DFT results

PET-MAD-S 1.6 (machine-learned potential) gives hexagonal PdSe (P6$_{3}$/mmc, No. 194) a unit cell volume (Z = 2) of 74.15 Å³.
r²SCAN gives tetragonal WPd$_{6}$Zn (P4/mmm, No. 123) a unit cell volume (Z = 1) of 117.5 Å³.
HSE gives KAgTe (P-62m) a unit cell volume (Z = 3) of 259.0 Å³.
r2SCAN+rVV10 predicts that hexagonal Rb$_{6}$HgS$_{4}$ (P6$_{3}$mc, No. 186) has a unit cell volume of 729.7 Å³ and a number of formula units Z of 2.
PET-MAD-S 1.6 (machine-learned potential) gives orthorhombic Ba$_{2}$Y$_{2}$Ag$_{2}$S$_{4}$TeSe (Amm2, No. 38) a unit cell volume (24 atoms) of 649.6 Å³.
HSE gives rhombohedral Li$_{3}$CrO$_{3}$H$_{3}$ (R3, No. 146) a unit cell volume (hexagonal axes) of 277.0 Å³ and a number of formula units Z of 3.
PBEsol+D3(BJ) predicts that Bi2Sb2SSeTe4 (Cm) has a unit cell volume of 575.3 Å³ and a number of formula units Z of 2.
PET-OMat-S (machine-learned potential) gives orthorhombic ZnInNO (Pmc2$_{1}$, No. 26) a unit cell volume (Z = 2) of 113.9 Å³.
HSE gives trigonal Li$_{7}$Ni$_{2}$ (P$\bar{3}$1m, No. 162) a unit cell volume of 131.0 Å³, a number of formula units Z of 1 and a volume per atom of 14.55 Å³.
GGA-PBEsol gives monoclinic CdNiSeTe (Cm, No. 8) a unit cell volume (Z = 2) of 199.4 Å³.
HSE predicts that tetragonal TeI$_{4}$ (I4$_{1}$/amd, No. 141) (remark: it relaxed far from the starting structure) has a unit cell volume of 5014 Å³, a number of atoms in the cell of 80 and a volume per atom of 62.68 Å³.
r²SCAN gives tetragonal ThTcAsN (P4/nmm, No. 129) a unit cell volume of 146.7 Å³ and a number of formula units Z of 2.